Simulation summary

Calculations on post-perovskite CaRhO₃ with r²SCAN yield a vibrational entropy (50 K) of 3.0 J/(mol K), a vibrational entropy (100 K) of 16.0 J/(mol K), a vibrational entropy (200 K) of 53.0 J/(mol K), a vibrational entropy (298 K) of 87.0 J/(mol K), a vibrational entropy (600 K) of 163.0 J/(mol K) and a vibrational entropy (1000 K) of 223.5 J/(mol K). With r²SCAN, we obtain for cubic MnAuZn₂ (space group F4̄3m, No. 216) an energy above hull of 44 meV/atom, a cohesive energy of 2.58 eV/atom, a states at Fermi level of 0.33 per eV per atom, an unenhanced Sommerfeld coefficient of 3.12 mJ/(mol K²), a density of 10.56 g/cm³ and a formation energy with spin-orbit coupling of -0.198 eV/atom. Calculations on the (101) facet of tetragonal CaCo₂Sn₂ (space group I4/mmm, No. 139) (thickness t = 3.9 Å) with PBEsol+DMFT yield an electronic heat capacity coefficient γ of 38.140 mJ/(mol K²). Calculations on Y3Ni6Si2 (space group Im-3m) with r²SCAN yield an energy above hull of 0.0 meV/atom, a cohesive energy of 5.15 eV/atom, a states at Fermi level of 0.28 per eV per atom, an unenhanced Sommerfeld coefficient of 7.2 mJ/(mol K²) and a density of 6.74 g/cm³. Calculations on tetragonal Ta₄NbC₄ (space group I4/m, No. 87) with PBEsol+DMFT yield an electronic heat capacity coefficient γ of 7.434 mJ/(mol K²). Calculations on glassy Si₂₇Sb₂₈Te₁₀Se₃₅ (at.%) with r²SCAN+rVV10 (remark: a learned potential made the glass) yield a vibrational entropy at 300 K of 4.62 k_B per atom and a zero-point energy of 32.8 meV/atom. With r²SCAN+rVV10, we obtain for t-barium tetrafluorostannate (BaSnF4) a vibrational entropy (50 K) of 24.6 J/(mol K), a vibrational entropy (100 K) of 68.4 J/(mol K), a vibrational entropy (200 K) of 141.6 J/(mol K), a vibrational entropy (298 K) of 193.8 J/(mol K), a vibrational entropy (600 K) of 293.4 J/(mol K) and a vibrational entropy (1000 K) of 369.0 J/(mol K). Calculations on tetragonal SrCo₂As₂ (space group I4/mmm, No. 139) with r²SCAN yield an energy above hull of 0.0 meV/atom, a cohesive energy of 4.01 eV/atom, a states at Fermi level of 0.51 per eV per atom, an unenhanced Sommerfeld coefficient of 6.05 mJ/(mol K²) and a density of 6.47 g/cm³. With r²SCAN+U+rVV10, we obtain for monoclinic cesium hexachlorotungstate(V) (CsWCl₆) (space group C2/c, No. 15) an isochoric heat capacity (50 K) of 79.2 J/(mol K), an isochoric heat capacity (100 K) of 132.0 J/(mol K), an isochoric heat capacity (200 K) of 173.6 J/(mol K), an isochoric heat capacity (298 K) of 186.4 J/(mol K), an isochoric heat capacity (600 K) of 196.0 J/(mol K) and an isochoric heat capacity (1000 K) of 198.4 J/(mol K). Calculations on Ca2Pt2Zn (space group C2/c) with r²SCAN yield an energy above hull of 8 meV/atom, a cohesive energy of 4.34 eV/atom, a states at Fermi level of 0.34 per eV per atom, an unenhanced Sommerfeld coefficient of 4.00 mJ/(mol K²), a density of 8.44 g/cm³ and a formation energy with spin-orbit coupling of -0.915 eV/atom. Calculations on tetragonal La₂ZrTiGe₂ (space group P4̄m2, No. 115) with PBEsol+DMFT yield an electronic heat capacity coefficient γ of 25.290 mJ/(mol K²). With r²SCAN, we obtain for tetragonal Au₆GaBi (space group P4/mmm, No. 123) an energy above hull of 46 meV/atom, a cohesive energy of 3.22 eV/atom, a states at Fermi level of 0.33 per eV per atom, an unenhanced Sommerfeld coefficient of 6.24 mJ/(mol K²), a density of 14.95 g/cm³ and a formation energy with spin-orbit coupling of -0.007 eV/atom. With r²SCAN, we obtain for orthorhombic NbNi₄In (space group Cmcm, No. 63) an energy above hull of 56 meV/atom, a cohesive energy of 4.78 eV/atom, a states at Fermi level of 0.28 per eV per atom, an unenhanced Sommerfeld coefficient of 3.90 mJ/(mol K²) and a density of 9.00 g/cm³. With r²SCAN, we obtain for SiB3 (space group Imma) an isochoric heat capacity (50 K) of 1.6 J/(mol K), an isochoric heat capacity (100 K) of 10.0 J/(mol K), an isochoric heat capacity (200 K) of 32.8 J/(mol K), an isochoric heat capacity (298 K) of 52.4 J/(mol K), an isochoric heat capacity (600 K) of 82.0 J/(mol K) and an isochoric heat capacity (1000 K) of 92.8 J/(mol K). With r²SCAN, we obtain for monoclinic Ni₂Rh (space group C2/c, No. 15) an energy above hull of 4 meV/atom, a cohesive energy of 4.91 eV/atom, a states at Fermi level of 0.86 per eV per atom, an unenhanced Sommerfeld coefficient of 6.06 mJ/(mol K²) and a density of 10.31 g/cm³. Calculations on orthorhombic Sc₃RhO (space group Cmcm, No. 63) with r²SCAN, quasi-harmonic to first order, at constant pressure, with the electrons' part, if any yield a heat capacity at constant pressure at 300 K by r2SCAN of 118.5 J/(mol K).